When orthorhombic Ce3RhPt2InPb2 [Amm2, No. 38] is calculated with r2SCAN, the cerium 5d density of states at the Fermi energy per eV per cerium atom is 0.47, the cerium 4f density of states at the Fermi energy per eV per cerium atom is 2.10, the rhodium 4d density of states at the Fermi energy per eV per rhodium atom is 0.27, the platinum 5d density of states at the Fermi energy per eV per platinum atom is 0.093, the indium 5s density of states at the Fermi energy per eV per indium atom is 0.019 and the indium 5p density of states at the Fermi energy per eV per indium atom is 0.37.
We ran r2SCAN on tetragonal LaAlSn2 [P4/mmm, No. 123] and found that its lanthanum 5d density of states at the Fermi energy per eV per lanthanum atom is 0.37, its lanthanum 4f density of states at the Fermi energy per eV per lanthanum atom is 0.14, its aluminum 3p density of states at the Fermi energy per eV per aluminum atom is 0.23, its tin 5s density of states at the Fermi energy per eV per tin atom is 0.044 and its tin 5p density of states at the Fermi energy per eV per tin atom is 0.35.
When Sc4SiTe2Se [P2/m] is calculated with r2SCAN, the scandium 3d density of states at the Fermi energy per eV per scandium atom is 0.80, the silicon 3p density of states at the Fermi energy per eV per silicon atom is 0.074, the tellurium 5s density of states at the Fermi energy per eV per tellurium atom is 0.003, the tellurium 5p density of states at the Fermi energy per eV per tellurium atom is 0.079 and the selenium 4p density of states at the Fermi energy per eV per selenium atom is 0.043.
We ran r2SCAN on Chevrel-phase PrMo6S8 and found that its praseodymium 5d density of states at the Fermi energy per eV per praseodymium atom is 0.16, its molybdenum 4d density of states at the Fermi energy per eV per molybdenum atom is 0.69 and its sulfur 3p density of states at the Fermi energy per eV per sulfur atom is 0.19.
We ran r2SCAN on La4NiZn3 [P4/mmm] and found that its lanthanum 5d density of states at the Fermi energy per eV per lanthanum atom is 1.19, its lanthanum 4f density of states at the Fermi energy per eV per lanthanum atom is 0.11, its nickel 3d density of states at the Fermi energy per eV per nickel atom is 0.42 and its zinc 3d density of states at the Fermi energy per eV per zinc atom is 0.020.
We ran r2SCAN on monoclinic La4RuPt [C2/c, No. 15] and found that its lanthanum 5d density of states at the Fermi energy per eV per lanthanum atom is 0.76, its lanthanum 4f density of states at the Fermi energy per eV per lanthanum atom is 0.080, its ruthenium 4d density of states at the Fermi energy per eV per ruthenium atom is 0.23 and its platinum 5d density of states at the Fermi energy per eV per platinum atom is 0.10.
When Y2Pd3CuGa4 [P-4m2] is calculated with r2SCAN, the yttrium 4d density of states at the Fermi energy per eV per yttrium atom is 0.95, the palladium 4d density of states at the Fermi energy per eV per palladium atom is 0.27, the copper 3d density of states at the Fermi energy per eV per copper atom is 0.14, the gallium 4s density of states at the Fermi energy per eV per gallium atom is 0.055 and the gallium 4p density of states at the Fermi energy per eV per gallium atom is 0.60.
When rhombohedral NiAuTe2 [R-3m, No. 166] is calculated with r2SCAN+rVV10, the nickel 3d density of states at the Fermi energy per eV per nickel atom is 0.20, the gold 5d density of states at the Fermi energy per eV per gold atom is 0.033, the tellurium 5s density of states at the Fermi energy per eV per tellurium atom is 0.013 and the tellurium 5p density of states at the Fermi energy per eV per tellurium atom is 0.34.
We ran r2SCAN on monoclinic Sc8P4Se3 [C2/m, No. 12] and found that its scandium 3d density of states at the Fermi energy per eV per scandium atom is 0.74, its phosphorus 3p density of states at the Fermi energy per eV per phosphorus atom is 0.066 and its selenium 4p density of states at the Fermi energy per eV per selenium atom is 0.066.
We ran r2SCAN on monoclinic La4Ga2Sn5 [P2/m, No. 10] and found that its lanthanum 5d density of states at the Fermi energy per eV per lanthanum atom is 0.44, its lanthanum 4f density of states at the Fermi energy per eV per lanthanum atom is 0.055, its gallium 4s density of states at the Fermi energy per eV per gallium atom is 0.012, its gallium 4p density of states at the Fermi energy per eV per gallium atom is 0.10, its tin 5s density of states at the Fermi energy per eV per tin atom is 0.028 and its tin 5p density of states at the Fermi energy per eV per tin atom is 0.16.
We ran r2SCAN on Ba2Al2Ge3 [C2/m] and found that its barium 5d density of states at the Fermi energy per eV per barium atom is 0.25, its aluminum 3p density of states at the Fermi energy per eV per aluminum atom is 0.097, its germanium 4s density of states at the Fermi energy per eV per germanium atom is 0.010 and its germanium 4p density of states at the Fermi energy per eV per germanium atom is 0.61.
When tetragonal Ca2Pd4SbAs3 [P-4m2, No. 115] is calculated with r2SCAN, the calcium 3d density of states at the Fermi energy per eV per calcium atom is 0.24, the palladium 4d density of states at the Fermi energy per eV per palladium atom is 0.33, the antimony 5s density of states at the Fermi energy per eV per antimony atom is 0.054, the antimony 5p density of states at the Fermi energy per eV per antimony atom is 0.30, the arsenic 4s density of states at the Fermi energy per eV per arsenic atom is 0.045 and the arsenic 4p density of states at the Fermi energy per eV per arsenic atom is 0.49.
When orthorhombic Na2LiMnAs2 [Ibam, No. 72] is calculated with r2SCAN, the manganese 3d density of states at the Fermi energy per eV per manganese atom is 0.24, the arsenic 4s density of states at the Fermi energy per eV per arsenic atom is 0.010 and the arsenic 4p density of states at the Fermi energy per eV per arsenic atom is 0.48.
When orthorhombic Ba2GaSnSe5 [Cmc21, No. 36] is calculated with r2SCAN+rVV10, the barium 5d density of states at the Fermi energy per eV per barium atom is 0.11, the gallium 4s density of states at the Fermi energy per eV per gallium atom is 0.028, the gallium 4p density of states at the Fermi energy per eV per gallium atom is 0.035, the tin 5s density of states at the Fermi energy per eV per tin atom is 0.77, the tin 5p density of states at the Fermi energy per eV per tin atom is 0.093 and the selenium 4p density of states at the Fermi energy per eV per selenium atom is 0.28.
When orthorhombic CaLaIrCu [Amm2, No. 38] is calculated with r2SCAN, the calcium 3d density of states at the Fermi energy per eV per calcium atom is 0.35, the lanthanum 5d density of states at the Fermi energy per eV per lanthanum atom is 0.63, the lanthanum 4f density of states at the Fermi energy per eV per lanthanum atom is 0.080, the iridium 5d density of states at the Fermi energy per eV per iridium atom is 0.27 and the copper 3d density of states at the Fermi energy per eV per copper atom is 0.053.
When HoNiB4 [I4/mmm] is calculated with r2SCAN, the holmium 5d density of states at the Fermi energy per eV per holmium atom is 0.41, the nickel 3d density of states at the Fermi energy per eV per nickel atom is 0.62 and the boron 2p density of states at the Fermi energy per eV per boron atom is 0.13.
We ran r2SCAN on Ce3Pb5Sn2 [Cmmm] and found that its cerium 5d density of states at the Fermi energy per eV per cerium atom is 0.39, its cerium 4f density of states at the Fermi energy per eV per cerium atom is 0.54, its lead 6s density of states at the Fermi energy per eV per lead atom is 0.039, its lead 6p density of states at the Fermi energy per eV per lead atom is 0.37, its tin 5s density of states at the Fermi energy per eV per tin atom is 0.035 and its tin 5p density of states at the Fermi energy per eV per tin atom is 0.26.
We ran r2SCAN on tetragonal Mn3Si4 [I4/mmm, No. 139] and found that its manganese 3d density of states at the Fermi energy per eV per manganese atom is 0.73 and its silicon 3p density of states at the Fermi energy per eV per silicon atom is 0.069.
When Sr2Sc2Ge2O [I4/mmm] is calculated with r2SCAN, the strontium 4d density of states at the Fermi energy per eV per strontium atom is 0.010, the scandium 3d density of states at the Fermi energy per eV per scandium atom is 0.070, the germanium 4s density of states at the Fermi energy per eV per germanium atom is 0.002, the germanium 4p density of states at the Fermi energy per eV per germanium atom is 0.064 and the oxygen 2p density of states at the Fermi energy per eV per oxygen atom is 0.008.
When monoclinic Zr2VS4 [C2/m, No. 12] is calculated with r2SCAN, the zirconium 4d density of states at the Fermi energy per eV per zirconium atom is 0.76, the vanadium 3d density of states at the Fermi energy per eV per vanadium atom is 0.46 and the sulfur 3p density of states at the Fermi energy per eV per sulfur atom is 0.084.
We ran r2SCAN on orthorhombic BaSrPtAg [Amm2, No. 38] and found that its barium 5d density of states at the Fermi energy per eV per barium atom is 0.56, its strontium 4d density of states at the Fermi energy per eV per strontium atom is 0.37, its platinum 5d density of states at the Fermi energy per eV per platinum atom is 0.13 and its silver 4d density of states at the Fermi energy per eV per silver atom is 0.020.
When tetragonal Cu15Zn4Si [P4/mmm, No. 123] is calculated with r2SCAN, the copper 3d density of states at the Fermi energy per eV per copper atom is 0.10, the zinc 3d density of states at the Fermi energy per eV per zinc atom is 0.007 and the silicon 3p density of states at the Fermi energy per eV per silicon atom is 0.51.
When monoclinic Hf5ZrN6 [C2/m, No. 12] is calculated with r2SCAN, the hafnium 5d density of states at the Fermi energy per eV per hafnium atom is 0.43, the zirconium 4d density of states at the Fermi energy per eV per zirconium atom is 0.60 and the nitrogen 2p density of states at the Fermi energy per eV per nitrogen atom is 0.10.
When monoclinic Hf2Ni3Cu2 [C2/m, No. 12] is calculated with r2SCAN, the hafnium 5d density of states at the Fermi energy per eV per hafnium atom is 0.95, the nickel 3d density of states at the Fermi energy per eV per nickel atom is 0.60 and the copper 3d density of states at the Fermi energy per eV per copper atom is 0.16.